* Ba2AgWO6 in C2/m: r2SCAN meta-GGA unit cell volume 292.2 Å³, number of formula units Z 2
* Bi1 Ca1 Te2 Y2 in Immm, no. 71: r2SCAN+rVV10 volume of the conventional unit cell 366.8 Å³, number of atoms in the cell 12
* CuAgO2 in I4122: N12 volume of the conventional unit cell (16 atoms) 200.4 Å³
* O1 Pb3 Zr5 in P6_3/mcm, no. 193: r2SCAN meta-GGA cell volume V 369.4 Å³, number of atoms in the cell 18
* Nb3GaN in Cmcm: r2SCANh unit cell volume (Z = 4) 288.2 Å³
* Cs2 Sn1 Te4 Zn1 in I-42m, no. 121: HSE06 hybrid DFT conventional cell volume (Z = 2) 633.5 Å³
* neodymium aluminate perovskite in R-3c, no. 167: r2SCANh unit cell volume (hexagonal axes) 316.2 Å³, number of formula units Z 6
* Ce3ZrO8 in Pm-3m: MACE-MPA-0 (machine-learned potential) unit cell volume (Z = 1) 156.1 Å³
* Al1 Hf1 In1 Ti1 in I4/mmm, no. 139: vdW-DF2 cell volume 320.2 Å³, number of formula units Z 4
* Hf1 O10 Zr4 in R-3m, no. 166: GGA-PBEsol volume of the unit cell (hexagonal axes) 485.8 Å³, number of formula units Z 3
* Fe1 Ni1 in R-3m, no. 166: PET-OMat-S (machine-learned potential) unit cell volume (hexagonal axes, Z = 3) 67.31 Å³, volume per atom 11.22 Å³
* SrCa3Y2O6 in Cm: MACE-MPA-0 (machine-learned potential) unit cell volume 362.8 Å³, number of formula units Z 2, volume per atom 15.12 Å³
* Sm3Ir2Si2 in Cmcm: r2SCAN meta-GGA cell volume V (Z = 4) 583.0 Å³
* Hf1 Si4 Ti1 in F222, no. 22: GGA-PBEsol unit cell volume (24 atoms) 355.9 Å³
* MnS in P63mc: HSE06 hybrid DFT (remark: not the ground state) unit cell volume 91.89 Å³, number of formula units Z 2
* bismuth oxytelluride (Bi2O2Te) in I4/mmm, no. 139: SevenNet-l3i5 (machine-learned potential) unit cell volume (10 atoms) 208.4 Å³
* Al4 P3 Sb1 in Amm2, no. 38: vdW-DF3-opt2 unit cell volume 362.7 Å³, number of formula units Z 2
* Ni3 Zn1 in Pm-3m, no. 221: MACE-MPA-0 (machine-learned potential) cell volume V (4 atoms) 45.86 Å³, volume per atom 11.47 Å³
* Mo1 Pt1 in P4/mmm, no. 123: GGA-PBEsol unit cell volume 29.81 Å³, number of atoms in the cell 2
* Ga1 O6 Pb2 Sb1 in P4/mmm, no. 123: r2SCAN meta-GGA unit cell volume 125.2 Å³, number of atoms in the cell 10
* Ag1 Mn3 Rb1 Se4 in P2, no. 3: r2SCAN+rVV10 unit cell volume 249.8 Å³, number of atoms in the cell 9
* Au1 Bi1 F8 in P-1, no. 2: r2SCAN+D4 unit cell volume 323.6 Å³, number of atoms in the cell 20
* Al1 Ir3 Si2 in P4/mmm, no. 123: GGA-PBEsol cell volume V (Z = 1) 79.54 Å³
* Co1 Ni1 Zn1 Zr1 in F222, no. 22: r2SCAN meta-GGA unit-cell volume (16 atoms) 217.8 Å³
* Al2 Mo1 W4 in R-3m, no. 166: HSEsol cell volume V (hexagonal axes, Z = 3) 321.7 Å³
* Hg2 Mg1 S3 in Imm2, no. 44: GGA-PBEsol unit-cell volume 292.7 Å³, number of atoms in the cell 12, volume per atom 24.39 Å³
* S1 Sc6 Se5 in P-62m, no. 189: GGA-PBEsol unit-cell volume (12 atoms) 233.2 Å³
* MgCdZn5Se7 in R3m: r2SCAN meta-GGA unit-cell volume (hexagonal axes) 1010 Å³, number of formula units Z 3
* Al5 Ru6 Sn1 in Cmmm, no. 65: PET-OMat-S (machine-learned potential) unit-cell volume 338.8 Å³, number of formula units Z 2
* cubic double perovskite Ba2YbTaO6: HSEsol unit cell volume 577.6 Å³, number of atoms in the cell 40, volume per atom 14.44 Å³
* zinc-blende SiSn: r2SCAN+rVV10 volume of the unit cell 217.1 Å³, number of atoms in the cell 8
* Cd2GeSe4 in Aem2: r2SCAN meta-GGA unit cell volume 764.5 Å³, number of formula units Z 4